Calculated properties

compound	space group	functional	formation energy [eV/atom]
MgAg2Zn9	P6/mmm	r²SCAN	0.0